Simulation summary

Ba2Ni5Ge4 (C2/m) by r2SCAN → E above hull 2 meV atom⁻¹, energy of cohesion 4.37 eV/atom, DOS at EF 0.60 per eV per atom, bare Sommerfeld coefficient 15.5 mJ/(mol K²), ρ 6.78 g/cm^3
MgNiRh2C (P4/mmm) by r2SCAN → E above hull 0.0 meV atom⁻¹, energy of cohesion 5.23 eV/atom, DOS at EF 0.13 per eV per atom, bare Sommerfeld coefficient 1.50 mJ/(mol K²), ρ 8.11 g/cm^3
AgSr (Pnma, No. 62) by r2SCAN → E above hull 0.0 meV atom⁻¹, energy of cohesion 2.62 eV/atom, DOS at EF 0.57 per eV per atom, bare Sommerfeld coefficient 2.66 mJ/(mol K²), ρ 5.14 g/cm^3 [experimental value: AgSr (orthorhombic, Pnma): density = 5.13 g/cm³ (X-ray diffraction)]
Sn₃Pu (Pm3̄m, No. 221) by r2SCAN → E above hull 0.0 meV atom⁻¹, energy of cohesion 3.68 eV/atom, DOS at EF 0.93 per eV per atom, bare Sommerfeld coefficient 8.76 mJ/(mol K²), ρ 9.77 g/cm^3, ΔHf (incl. SOC) -0.403 eV/atom [experimental value: density = 9.96 g/cm³ (AuCu3 type, from X-ray cell)]
ScTe (Fm-3m) by r2SCAN+rVV10 → E above hull 76 meV atom⁻¹, energy of cohesion 4.65 eV/atom, DOS at EF 0.73 per eV per atom, bare Sommerfeld coefficient 3.42 mJ/(mol K²), ρ 5.70 g/cm^3, ΔHf (incl. SOC) -1.277 eV/atom [experimental value: ScTe (hexagonal, P63/mmc): density = 5.65 g/cm³ (298 K)]
Al₃FeLa₃Si₂ (P6̄2m, No. 189) by r2SCAN → E above hull 88 meV atom⁻¹, energy of cohesion 4.60 eV/atom, DOS at EF 0.32 per eV per atom, bare Sommerfeld coefficient 6.84 mJ/(mol K²), ρ 5.10 g/cm^3
Mg2PtSn2 (P-1) by r2SCAN → E above hull 81 meV atom⁻¹, energy of cohesion 3.56 eV/atom, DOS at EF 0.35 per eV per atom, bare Sommerfeld coefficient 4.15 mJ/(mol K²), ρ 7.26 g/cm^3, ΔHf (incl. SOC) -0.426 eV/atom
Ca6CuIn5 (Cmmm) by r2SCAN → E above hull 47 meV atom⁻¹, energy of cohesion 2.83 eV/atom, DOS at EF 0.53 per eV per atom, bare Sommerfeld coefficient 14.9 mJ/(mol K²), ρ 4.44 g/cm^3
Ir₃La₆Sb (P2₁/m, No. 11) by r2SCAN → E above hull 6 meV atom⁻¹, energy of cohesion 5.64 eV/atom, DOS at EF 0.62 per eV per atom, bare Sommerfeld coefficient 14.7 mJ/(mol K²), ρ 8.32 g/cm^3, ΔHf (incl. SOC) -0.870 eV/atom
In₂Au₅Ba (Pnma, No. 62) by r2SCAN → E above hull 0.0 meV atom⁻¹, energy of cohesion 3.49 eV/atom, DOS at EF 0.35 per eV per atom, bare Sommerfeld coefficient 6.56 mJ/(mol K²), ρ 12.24 g/cm^3, ΔHf (incl. SOC) -0.491 eV/atom
HfNbMo (Imma) by r2SCAN → E above hull 5 meV atom⁻¹, energy of cohesion 6.23 eV/atom, DOS at EF 0.92 per eV per atom, bare Sommerfeld coefficient 6.54 mJ/(mol K²), ρ 10.81 g/cm^3, ΔHf (incl. SOC) -0.094 eV/atom
Sc2Pd2Ag (P4/mbm) by r2SCAN → E above hull 29 meV atom⁻¹, energy of cohesion 4.53 eV/atom, DOS at EF 0.71 per eV per atom, bare Sommerfeld coefficient 8.45 mJ/(mol K²), ρ 7.41 g/cm^3
RuNiSrSi₂ (I4̄m2, No. 119) by r2SCAN → E above hull 19 meV atom⁻¹, energy of cohesion 5.07 eV/atom, DOS at EF 0.31 per eV per atom, bare Sommerfeld coefficient 3.65 mJ/(mol K²), ρ 5.76 g/cm^3
Al₅Mg (P1, No. 1) by r2SCAN → E above hull 62 meV atom⁻¹, energy of cohesion 3.22 eV/atom, DOS at EF 0.38 per eV per atom, bare Sommerfeld coefficient 5.40 mJ/(mol K²), ρ 2.61 g/cm^3
MgHfZn (P4/nmm) by r2SCAN → E above hull 43 meV atom⁻¹, energy of cohesion 3.30 eV/atom, DOS at EF 0.48 per eV per atom, bare Sommerfeld coefficient 3.42 mJ/(mol K²), ρ 7.76 g/cm^3, ΔHf (incl. SOC) -0.122 eV/atom
Sr₁₂Ba₁₇ (R3m, No. 160) by r2SCAN → E above hull 31 meV atom⁻¹, energy of cohesion 1.92 eV/atom, DOS at EF 0.94 per eV per atom, bare Sommerfeld coefficient 64.4 mJ/(mol K²), ρ 2.99 g/cm^3
Ru₃MgB₄ (Cmcm, No. 63) by r2SCAN → E above hull 17 meV atom⁻¹, energy of cohesion 6.01 eV/atom, DOS at EF 0.37 per eV per atom, bare Sommerfeld coefficient 7.04 mJ/(mol K²), ρ 7.47 g/cm^3
In₂Ti₄CN (P3̄m1, No. 164) by r2SCAN → E above hull 0.0 meV atom⁻¹, energy of cohesion 5.50 eV/atom, DOS at EF 0.42 per eV per atom, bare Sommerfeld coefficient 8.00 mJ/(mol K²), ρ 6.32 g/cm^3
MoWNb₃ (C2/m, No. 12) by r2SCAN → E above hull 20 meV atom⁻¹, energy of cohesion 6.64 eV/atom, DOS at EF 0.73 per eV per atom, bare Sommerfeld coefficient 8.55 mJ/(mol K²), ρ 10.92 g/cm^3, ΔHf (incl. SOC) -0.058 eV/atom
SrCoNiAs2 (I-4m2) by r2SCAN → E above hull 0.0 meV atom⁻¹, energy of cohesion 4.06 eV/atom, DOS at EF 0.52 per eV per atom, bare Sommerfeld coefficient 6.05 mJ/(mol K²), ρ 6.45 g/cm^3
Pd3Au2Ga (Cmmm) by r2SCAN → E above hull 14 meV atom⁻¹, energy of cohesion 4.02 eV/atom, DOS at EF 0.25 per eV per atom, bare Sommerfeld coefficient 3.54 mJ/(mol K²), ρ 13.87 g/cm^3, ΔHf (incl. SOC) -0.362 eV/atom
Mg2Pd2Si (C2/c) by r2SCAN → E above hull 32 meV atom⁻¹, energy of cohesion 3.87 eV/atom, DOS at EF 0.31 per eV per atom, bare Sommerfeld coefficient 3.70 mJ/(mol K²), ρ 5.74 g/cm^3
GaZn₂Ca₂ (C2/c, No. 15) by r2SCAN → E above hull 29 meV atom⁻¹, energy of cohesion 2.37 eV/atom, DOS at EF 0.34 per eV per atom, bare Sommerfeld coefficient 4.05 mJ/(mol K²), ρ 4.19 g/cm^3
PaI₅Br (Imm2, No. 44) by r2SCAN+rVV10 → E above hull 104 meV atom⁻¹, energy of cohesion 3.10 eV/atom, DOS at EF 0.11 per eV per atom, bare Sommerfeld coefficient 1.89 mJ/(mol K²), ρ 4.72 g/cm^3, ΔHf (incl. SOC) -0.881 eV/atom